Ni3Cu5In4 (P-3m1, #164) | r²SCAN+rVV10 | unit-cell volume: 168.1 Å³ | number of formula units Z: 1
α-CuGaO2 | r²SCAN | unit cell volume (hexagonal axes): 130.6 Å³ | number of atoms in the cell: 12 | volume per atom: 10.89 Å³
Co6Pd (C2/m, #12) | MEAM (force field) | cell volume V: 164.7 Å³ | number of atoms in the cell: 14
HgGeTe (P3m1, #156) | r²SCAN+rVV10 | cell volume: 81.06 Å³ | number of atoms in the cell: 3 | volume per atom: 27.02 Å³
HfMnIrGe (F-43m, #216) | vdW-DF3-opt1 | cell volume: 232.5 Å³ | number of atoms in the cell: 16 | volume per atom: 14.53 Å³
CrMnB8 (C2/m, #12) | PBE | volume of the conventional unit cell: 147.5 Å³ | number of formula units Z: 2
Sn5Ge2Si3 (R3m, #160) | HISS | volume of the unit cell (hexagonal axes, 30 atoms): 821.0 Å³
Ru3WO8 (Immm, #71) | r²SCAN+D3(BJ) | cell volume V (24 atoms): 255.9 Å³ | volume per atom: 10.66 Å³
Ta4W3 (I4/mmm) | r²SCAN | unit cell volume: 238.1 Å³ | number of atoms in the cell: 14 | volume per atom: 17.01 Å³
TmPtIn (P-62m) | PBE | conventional cell volume: 193.0 Å³ | number of atoms in the cell: 9
Ga5AlP6 (P3m1, #156) | PET-OMAD-S (machine-learned potential) | unit-cell volume: 242.0 Å³ | number of formula units Z: 1
TlScF6 (R-3, #148) | r²SCAN | unit cell volume (hexagonal axes, 24 atoms): 360.8 Å³
Dy3Al5O12 (Ia-3d) | r²SCAN | unit cell volume (Z = 8): 1726 Å³
Cs2O (Pnma, #62) | PBEsol | unit cell volume (Z = 4): 358.6 Å³
ZrTiTa4Mo6 (C2/m, #12) | PBEsol | unit-cell volume: 393.3 Å³ | number of atoms in the cell: 24
CoAuSn8 (C222) | MACE-MPA-0 (machine-learned potential) | cell volume V: 484.9 Å³ | number of formula units Z: 2
L10 PtFe (P4/mmm) | PBEsol | unit-cell volume (2 atoms): 27.36 Å³
W3CrFe6Ge2 (P3m1, #156) | r²SCAN | cell volume: 154.7 Å³ | number of formula units Z: 1 | volume per atom: 12.89 Å³
Mg2ZrAu (P-3m1, #164) | r²SCAN | volume of the unit cell (8 atoms): 166.8 Å³
Ga3AlN2P2 (Amm2) | PBEsol+D3 | unit-cell volume: 244.1 Å³ | number of formula units Z: 2
HfC (P63/mmc) | PBEsol | volume of the unit cell (Z = 2): 52.09 Å³
Mn2Rh3Ge (P-3m1, #164) | r²SCAN | unit-cell volume: 82.75 Å³ | number of formula units Z: 1
Ba3SrO4 (Pm-3m, #221) | r²SCAN | unit cell volume: 163.0 Å³ | number of atoms in the cell: 8
Co3Mn3Ge2Te4 (P-6m2, #187) | PBEsol | unit cell volume: 219.0 Å³ | number of formula units Z: 1
rock salt CsF (Fm-3m, #225) | PBEsol | cell volume V (8 atoms): 211.4 Å³ | volume per atom: 26.43 Å³
TiWMoNi (F-43m, #216) | EAM (force field) | cell volume (Z = 4): 244.6 Å³
Al5N2P2Sb (R3m) | HSE12s | unit cell volume (hexagonal axes, 30 atoms): 514.1 Å³
Ti13P2S27 (R3, #146) | HSE06+D3 | volume of the unit cell (hexagonal axes, 126 atoms): 2467 Å³ | volume per atom: 19.58 Å³
Pb2GeS3 (Amm2) | SevenNet-0 (machine-learned potential) | volume of the conventional unit cell: 612.6 Å³ | number of formula units Z: 4
InGaSe2 (P4/mmm) | SevenNet-l3i5 (machine-learned potential) | volume of the unit cell: 96.21 Å³ | number of formula units Z: 1
Co4Fe3Cr5S16 (P2, #3) | r²SCAN | unit-cell volume (Z = 1): 485.2 Å³
GaAlNSb (Pmm2, #25) | PBEsol | volume of the unit cell (Z = 1): 72.90 Å³ | volume per atom: 18.22 Å³